DFT results

r²SCAN+rVV10 gives CsGaS2-mC16 (temperature: 300 K) a phononic part of the thermal conductivity of 1.7 W/m-K, an isotopically pure lattice thermal conductivity of 1.8 W/m-K, a lattice thermal conductivity including grain-boundary scattering (100 nm grains) of 1.5 W/m-K, a phonon thermal diffusivity D_ph of 1.4 mm²/s, an isochoric heat capacity Cv of 1.27 MJ/(m³ K) and an anharmonic phonon line width in % of frequency (heat-capacity-weighted average) of 3.5.

r2SCAN predicts that Ag2 Al4 Ba3 (space group C2/m) has an avg. Bader charge (Ba) of 1.16 e, an avg. Bader charge (Ag) of -1.28 e and an avg. Bader charge (Al) of -0.23 e.